Calculated properties

Formula & Symmetry & Method & Result \\
\hline
rhombohedral SmOF & - & r2SCAN, quasi-harmonic to first order & mean linear thermal expansion at 300 K by r2SCAN 11.2 10⁻⁶/K; mean linear thermal expansion from 300 to 1000 K by r2SCAN 12.4 10⁻⁶/K; mean Grüneisen parameter at 300 K by r2SCAN 1.87; thermal pressure coefficient at 300 K by r2SCAN 4.59 MPa/K; thermal expansion along a at 300 K by r2SCAN 9.7 10⁻⁶/K; thermal expansion along b at 300 K by r2SCAN 9.7 10⁻⁶/K \\
orthorhombic Ni2Hf3Si3 & No. 63 & r2SCAN, quasi-harmonic to first order & mean linear thermal expansion at 300 K by r2SCAN 8.0 10⁻⁶/K; mean linear thermal expansion from 300 to 1000 K by r2SCAN 8.6 10⁻⁶/K; mean Grüneisen parameter at 300 K by r2SCAN 1.69; thermal pressure coefficient at 300 K by r2SCAN 4.20 MPa/K \\
BaCaLa2O2F6 & Pmma & r2SCAN, quasi-harmonic to first order & mean linear thermal expansion at 300 K by r2SCAN 17.2 10⁻⁶/K; mean linear thermal expansion from 300 to 1000 K by r2SCAN 18.4 10⁻⁶/K; mean Grüneisen parameter at 300 K by r2SCAN 2.02; thermal pressure coefficient at 300 K by r2SCAN 4.56 MPa/K \\
Magnéli phase V8O15 & - & r2SCAN, quasi-harmonic to first order & mean linear thermal expansion at 300 K by r2SCAN 7.1 10⁻⁶/K; mean linear thermal expansion from 300 to 1000 K by r2SCAN 8.2 10⁻⁶/K; mean Grüneisen parameter at 300 K by r2SCAN 1.34; thermal pressure coefficient at 300 K by r2SCAN 4.35 MPa/K \\
cubic ordered Ge0.125Si0.875 & No. 215 & r2SCAN, quasi-harmonic to first order & mean linear thermal expansion at 300 K by r2SCAN 3.37 10⁻⁶/K; mean linear thermal expansion from 300 to 1000 K by r2SCAN 4.4 10⁻⁶/K; mean Grüneisen parameter at 300 K by r2SCAN 0.57; thermal pressure coefficient at 300 K by r2SCAN 0.93 MPa/K \\